At the DFT (PBEsol) level, RhCu2Al (F-43m) shows a unit cell volume (Z = 4) of 199.9 Å³. According to DFT (r2SCAN), rock-salt ScN (Fm-3m) has a unit cell volume (8 atoms) of 91.77 Å³ and a volume per atom of 11.47 Å³. At the r2SCAN+rVV10 level, SrMnO₄(NO₃) (R3m) shows a unit cell volume (hexagonal axes, Z = 3) of 495.9 Å³ and a volume per atom of 16.53 Å³. According to r2SCAN+rVV10, AmO2(H2AsO4)2·H2O (C2/c) has a unit cell volume (Z = 4) of 823.2 Å³ and a volume per atom of 10.29 Å³. According to DFT (r2SCAN), scandium copper selenide (Sc₆CuSe₂) (P-62m) has a unit cell volume of 178.8 Å³, a number of atoms in the cell of 9 and a volume per atom of 19.87 Å³. At the MACE-MPA-0 (machine-learned potential) level, Cs₂Rb₂Ag₂PAs (Pm) shows a unit cell volume of 277.7 Å³, a number of formula units Z of 1 and a volume per atom of 34.71 Å³. According to PET-OMat-S (machine-learned potential), CsMnCl3 (R-3m) (remark: not the ground state) has a unit cell volume (hexagonal axes) of 1316 Å³ and a number of atoms in the cell of 45. At the DFT (r2SCAN) level, W2BeB2 (Cmmm) shows a unit cell volume of 100.1 Å³ and a number of atoms in the cell of 10. According to SevenNet-0 (machine-learned potential), ZnSiO3 (Ibam) has a unit cell volume (40 atoms) of 577.7 Å³ and a volume per atom of 14.44 Å³. At the DFT (PBEsol) level, RbKSn₈P₆O₂₄ (R3) shows a unit cell volume (hexagonal axes) of 1885 Å³ and a number of formula units Z of 3. At the DFT (PBEsol) level, Ir5Ni (Pm) shows a unit cell volume of 81.69 Å³, a number of formula units Z of 1 and a volume per atom of 13.61 Å³. According to DFT (PBE), ordered Ba₀.₅Ca₀.₅Se (R-3m) has a unit cell volume (hexagonal axes) of 376.9 Å³ and a number of atoms in the cell of 12. According to SCAN, Ba₂MgCu intermetallic (R3m) has a unit cell volume (hexagonal axes) of 498.3 Å³ and a number of formula units Z of 3. At the r2SCAN+rVV10 level, Zr₂IBr₂Cl₃ (Amm2) shows a unit cell volume of 499.0 Å³ and a number of formula units Z of 2. At the DFT (r2SCAN) level, lead hafnium titanium oxide (Pb₄Hf₃TiO₁₂) (Pc) shows a unit cell volume of 555.6 Å³, a number of formula units Z of 2 and a volume per atom of 13.89 Å³. At the PET-OMat-S (machine-learned potential) level, erbium copper silicide (ErCu₂Si₂) (I4/mmm) shows a unit cell volume (10 atoms) of 155.2 Å³. At the BLYP level, Zr₂Ga intermetallic (I4/mcm) shows a unit cell volume (12 atoms) of 255.0 Å³. At the DFT (r2SCAN) level, Au₃PTe₄ (I-42m) shows a unit cell volume (16 atoms) of 473.9 Å³ and a volume per atom of 29.62 Å³. At the DFT (PBEsol) level, AuCu₂GeTe₄ (I-42m) shows a unit cell volume of 429.2 Å³, a number of formula units Z of 2 and a volume per atom of 26.82 Å³. At the DFT (PBE) level, SnWO5 (I4mm) shows a unit cell volume of 266.3 Å³ and a number of formula units Z of 2. At the hybrid DFT (HSE06) level, TiZrIn intermetallic (P6₃/mmc) shows a unit cell volume (Z = 2) of 121.2 Å³ and a volume per atom of 20.20 Å³. At the DFT (PBEsol) level, Fe₂Pd intermetallic (Fd-3m) shows a unit cell volume of 294.4 Å³, a number of formula units Z of 8 and a volume per atom of 12.27 Å³. At the r2SCAN+D3(BJ) level, GePSe (P-1) shows a unit cell volume (Z = 2) of 141.8 Å³. At the HSE06+D3 level, cobalt molybdenum fluoride (CoMoF₇) (P-1) shows a unit cell volume (Z = 6) of 730.6 Å³.